{"formula": "Cs4Cu4TeSe3", "sg": "Cm", "xc": "DFT-PBEsol", "volume of the conventional unit cell (24 atoms) [Å³]": 878.5}
{"formula": "monoclinic LuWN3", "sg": "Pm, #6", "xc": "PET-MAD-S 1.6 (machine-learned potential)", "conventional cell volume [Å³]": 73.04, "number of formula units Z": 1}
{"formula": "tetragonal AgInGe2As4", "sg": "I-4, #82", "xc": "r2SCAN+rVV10", "cell volume (16 atoms) [Å³]": 392.8}
{"formula": "tetragonal ordered ZrTa1.5Nb0.5N", "sg": "P4mm, #99", "xc": "PET-OMat-S (machine-learned potential)", "unit cell volume [Å³]": 124.1, "number of atoms in the cell": 8, "volume per atom [Å³]": 15.51}
{"formula": "rhombohedral ordered Mg0.4Zn0.6S0.8Te0.2", "sg": "R3m, #160", "xc": "SevenNet-0 (machine-learned potential)", "unit-cell volume (hexagonal axes, 30 atoms) [Å³]": 694.3}
{"formula": "cubic CaB6", "sg": "Pm-3m, #221", "xc": "DFT (LDA)", "conventional cell volume (Z = 1) [Å³]": 68.53}
{"formula": "orthorhombic KH3Se2O6", "sg": "Pbcn, #60", "xc": "rev-vdW-DF2", "cell volume V [Å³]": 627.8, "number of atoms in the cell": 48}
{"formula": "monoclinic Li2SmSbS4", "sg": "P2/m, #10", "xc": "DFT-r2SCAN", "unit cell volume [Å³]": 167.8, "number of formula units Z": 1, "volume per atom [Å³]": 20.97}